DFT results

crystal  space group  functional  result
Cd4SnSiO8  F-43m  PBEsol  conventional cell volume 713.9 Å³; number of atoms in the cell 56
Y4Rh4PbSi3  I4mm  r²SCAN  conventional cell volume (24 atoms) 477.9 Å³
cubic Ga$_{4}$Sb$_{3}$P  P-43m, cubic  PET-OMAD-S (machine-learned potential)  conventional cell volume 209.3 Å³; number of formula units Z 1; volume per atom 26.17 Å³
Ga3P2As  P3m1  PBEsol  conventional cell volume 125.4 Å³; number of atoms in the cell 6; volume per atom 20.91 Å³
triclinic CaLaMnSnO$_{6}$  P1, triclinic  r²SCAN+U  conventional cell volume 249.4 Å³; number of atoms in the cell 20
rhombohedral Sr-Ag-Zn compound SrAg$_{2}$Zn  R-3m, rhombohedral  PBEsol  conventional cell volume (hexagonal axes, Z = 3) 281.5 Å³
hexagonal ZnSc$_{2}$GeO$_{6}$  P-6m2, hexagonal  PBEsol  conventional cell volume (10 atoms) 112.7 Å³; volume per atom 11.27 Å³
ZnHfF6  Fm-3m  r²SCAN  conventional cell volume (32 atoms) 517.4 Å³
orthorhombic ZrV$_{3}$C$_{2}$N$_{2}$  Pmmm, orthorhombic  PET-OMAD-S (machine-learned potential)  conventional cell volume (Z = 1) 76.20 Å³
SrLaCoO4  I4mm  r²SCAN+U  conventional cell volume 177.8 Å³; number of atoms in the cell 14
FePbF6  Fm-3m  PET-OMat-S (machine-learned potential)  conventional cell volume 597.1 Å³; number of atoms in the cell 32; volume per atom 18.66 Å³
SrCa5Pt3Li3  Cm  r²SCAN  conventional cell volume (Z = 2) 683.1 Å³
trigonal cesium sodium platinum bromide CsNaPtBr$_{6}$  P312, trigonal  r²SCAN+rVV10  conventional cell volume 335.4 Å³; number of atoms in the cell 9
BaMg2AgSi  Fmm2  MS-PBEl  conventional cell volume (20 atoms) 510.1 Å³
HgS  P63mc  PBEsol+D3  conventional cell volume (Z = 6) 296.9 Å³
orthorhombic sodium zinc tin sulfide Na$_{2}$ZnSn$_{2}$S$_{6}$  Fdd2, orthorhombic  AM05  conventional cell volume 2284 Å³; number of formula units Z 8
orthorhombic thallium mercury selenide Tl$_{2}$HgSe$_{4}$  Cmc2$_{1}$, orthorhombic  r²SCAN  conventional cell volume 852.9 Å³; number of atoms in the cell 28
orthorhombic yttrium tantalum niobium oxide Y$_{2}$TaNbO$_{8}$  Immm, orthorhombic  PET-OMat-S (machine-learned potential)  conventional cell volume 326.2 Å³; number of formula units Z 2; volume per atom 13.59 Å³
trigonal Ti-Fe-Rh-Sn compound Ti$_{3}$Fe$_{2}$Rh$_{3}$Sn$_{3}$  P3m1, trigonal  PBEsol  conventional cell volume (11 atoms) 171.9 Å³
C40 tantalum digermanide  -  MACE-MPA-0 (machine-learned potential)  conventional cell volume 145.8 Å³; number of formula units Z 3
orthorhombic barium gold silicide BaAu$_{4}$Si  Cmcm, orthorhombic  r²SCAN  conventional cell volume 543.4 Å³; number of formula units Z 4
triclinic copper iridium oxide Cu$_{6}$IrO$_{8}$  P-1, triclinic  r²SCAN  conventional cell volume 162.3 Å³; number of atoms in the cell 15; volume per atom 10.82 Å³
hexagonal Pt-Zn compound Pt$_{3}$Zn  P-6m2, hexagonal  r²SCAN  conventional cell volume 59.35 Å³; number of atoms in the cell 4; volume per atom 14.84 Å³
monoclinic CH$_{7}$N$_{3}$O$_{3}$  P2$_{1}$/c, monoclinic  rVV10  conventional cell volume (Z = 4) 462.5 Å³